Calculated properties

Cd3PbTeSSe2 (Cm, no. 8) / DFT-PBEsol / unit-cell volume (Z = 2) 471.2 Å³
LaRhTl4Si2 (P4/mmm) / vdW-DF3-opt1 / unit-cell volume 188.9 Å³ / number of atoms in the cell 8
In$_2$GeSe$_5$ (C222$_1$) / r2SCAN+rVV10 / unit-cell volume (160 atoms) 4523 Å³ / volume per atom 28.27 Å³
SrY2Al2O7 (I4/mmm) / r2SCANh / unit-cell volume (Z = 2) 264.2 Å³
Ca$_2$BiF$_7$ (Fmm2) / DFT-HSE06 / unit-cell volume (40 atoms) 548.8 Å³
Li$_2$RuO$_3$ (P2$_1$/m) / DFT-r2SCAN / unit-cell volume (Z = 4) 207.6 Å³
Ba$_2$NbSnO$_6$ (I4/m) / DFT-r2SCAN / unit-cell volume (20 atoms) 297.2 Å³
Ba$_3$MgSn$_4$O$_{12}$ (Pmm2) / DFT-PBE (remark: doubtful: the cell isn't fully relaxed) / unit-cell volume 297.1 Å³ / number of atoms in the cell 20
trigonal Se (P3$_1$21) / PBE+D3 (remark: doubtful: it relaxed to a cell whose proportions differ from the given one's by over 8%) / unit-cell volume (3 atoms) 77.87 Å³ / volume per atom 25.96 Å³
Pb$_2$TeSe (P4/mmm) / DFT-PBEsol / unit-cell volume 111.1 Å³ / number of atoms in the cell 4
β-SbO$_2$ / DFT-PBEsol / unit-cell volume (24 atoms) 306.2 Å³
Z phase (TaCrN) / DFT-r2SCAN / unit-cell volume 66.14 Å³ / number of formula units Z 2